DFT results

At the SevenNet-0 (machine-learned potential) level, trigonal Mo<sub>3</sub>CrAl<sub>2</sub>C<sub>2</sub> in P3m1 shows a volume of the conventional unit cell (Z = 1) of 102.7 Å³.
At the MEAM (force field) level, rhombohedral Pt<sub>2</sub>Cu<sub>3</sub> in R-3m shows a volume of the conventional unit cell (hexagonal axes) of 202.2 Å³ and a number of atoms in the cell of 15.
According to r²SCAN, monoclinic Nb<sub>5</sub>Rh<sub>6</sub>Sb<sub>6</sub> in Cm has a volume of the conventional unit cell of 696.3 Å³ and a number of atoms in the cell of 34.
According to MACE-MPA-0 (machine-learned potential), trigonal InAl<sub>2</sub>As<sub>3</sub> in P3m1 has a volume of the conventional unit cell (6 atoms) of 151.2 Å³.
At the GGA-PBEsol level, β-nickel hydride shows a volume of the conventional unit cell (Z = 4) of 49.44 Å³.
According to r2SCAN+D4, monoclinic BiCdO<sub>2</sub>Cl in P2<sub>1</sub>/m has a volume of the conventional unit cell of 186.8 Å³ and a number of atoms in the cell of 10.
According to SCAN, RbKNaSb in P-6m2 has a volume of the conventional unit cell of 314.4 Å³ and a number of formula units Z of 2.
At the r²SCAN level, švenekite (calcium dihydrogen arsenate) shows a volume of the conventional unit cell (Z = 2) of 325.8 Å³.
At the r2SCAN+rVV10 level, triclinic Cs<sub>2</sub>Sb<sub>2</sub>TeS<sub>3</sub> in P-1 shows a volume of the conventional unit cell of 550.6 Å³ and a number of formula units Z of 2.
According to r²SCAN, tetragonal Cs<sub>2</sub>InH<sub>5</sub> in P4/mmm has a volume of the conventional unit cell (8 atoms) of 177.6 Å³.
At the r2SCAN+rVV10 level, rhombohedral In<sub>4</sub>GaAs<sub>5</sub> in R3m shows a volume of the conventional unit cell (hexagonal axes) of 812.3 Å³ and a number of formula units Z of 3.
At the TM level, tetragonal aluminum monoxycarbide (Al<sub>2</sub>CO) in P-4m2 shows a volume of the conventional unit cell (4 atoms) of 44.10 Å³ and a volume per atom of 11.02 Å³.
At the r²SCAN level, hexagonal LiZrNO in P-6m2 shows a volume of the conventional unit cell of 48.81 Å³ and a number of atoms in the cell of 4.
At the r2SCAN+rVV10 level, hexagonal RaIn<sub>2</sub>P<sub>2</sub> in P6<sub>3</sub>/mmc shows a volume of the conventional unit cell of 286.7 Å³ and a number of atoms in the cell of 10.
At the HSE level, AlB2-type CrB2 in P6/mmm shows a volume of the conventional unit cell of 23.83 Å³, a number of atoms in the cell of 3 and a volume per atom of 7.942 Å³.
According to r²SCAN, hexagonal SrCu in P6<sub>3</sub>/mmc has a volume of the conventional unit cell of 249.6 Å³ and a number of atoms in the cell of 8.